DFT results

Q: What does LDA give for CdMg3S2Te2 [Pm]?
A: The lowest zone-centre optic mode frequency (negative when imaginary) is 37.07 cm-1.

Task: estimate the PET-OMat-S (machine-learned potential) result for BaZrF6 [Cmme] (+1.5% biaxial strain in the (001) plane).
Answer: lowest zone-centre optic mode frequency (negative when imaginary) 51.95 cm-1

Task: estimate the LDA result for KZnSb [F-43m].
Answer: lowest zone-centre optic mode frequency (negative when imaginary) 131.1 cm-1

Task: estimate the PBEsol+U result for Mg2ZrO4 [C2/m].
Answer: lowest zone-centre optic mode frequency (negative when imaginary) 149.8 cm-1